Computed values

According to r²SCAN, In6P3AsSb2 (P3m1) (-0.5% uniaxial strain along [1-100]) has a mean transverse strain of 0.163 %.

According to r²SCAN, CaPdZnGe2 (I-4m2) has a shear modulus of 37.9 GPa, a Young's modulus of 99.2 GPa, a Poisson ratio of 0.31, a density of 6.38 g/cm³, a hydrostatic bulk modulus of 85.1 GPa and a universal anisotropy index of 0.34.